Calculated properties

compound & symmetry & method & result \\
\hline
gold & - & PET-MAD-S 1.6 (machine-learned potential) & unit cell volume 71.27 Å³; number of atoms in the cell 4; volume per atom 17.82 Å³ \\
As$_{2}$BaCu$_{2}$Sr & P$\bar{3}$m1 & BEEF-vdW & unit cell volume 147.7 Å³; number of formula units Z 1 \\
BaCuO$_{6}$Te & P312 & r²SCAN & unit cell volume 132.6 Å³; number of atoms in the cell 9 \\
HgTe & F-43m & r²SCAN & unit cell volume 284.2 Å³; number of atoms in the cell 8 \\